DFT results

RhPt2Cu [P4/mmm] by DFT (r2SCAN) → ħω_p (intraband, unscreened) 6.42 eV, minimum Drude plasma frequency over polarization directions 6.24 eV, lowest plasmon energy ħω_pl 22.18 eV, −Re(ε)/Im(ε) at a wavelength of 633 nm 0.88, absorptance averaged over the solar spectrum in the opaque limit 22 %, visible light transmission (VLT) through a 10 nm film 17 %
Mg2Ru5B4 [Pbam] by DFT (r2SCAN) → ħω_p (intraband, unscreened) 3.21 eV, minimum Drude plasma frequency over polarization directions 2.44 eV, absorptance averaged over the solar spectrum in the opaque limit 50 %, visible light transmission (VLT) through a 10 nm film 23 %, avg. Im ε_inter for λ from 800 to 2500 nm 18
orthorhombic ScRuSi by DFT (r2SCAN) → ħω_p (intraband, unscreened) 3.21 eV, minimum Drude plasma frequency over polarization directions 2.26 eV, lowest plasmon energy ħω_pl 19.22 eV, absorptance averaged over the solar spectrum in the opaque limit 48 %, visible light transmission (VLT) through a 10 nm film 23 %, width of the hyperbolic frequency range 0.00 eV
Y4AgTeSe2 [P2/m] by r2SCAN+rVV10 → ħω_p (intraband, unscreened) 3.05 eV, minimum Drude plasma frequency over polarization directions 2.66 eV, lowest plasmon energy ħω_pl 15.08 eV, −Re(ε)/Im(ε) at a wavelength of 633 nm 0.18, absorptance averaged over the solar spectrum in the opaque limit 50 %, visible light transmission (VLT) through a 10 nm film 47 %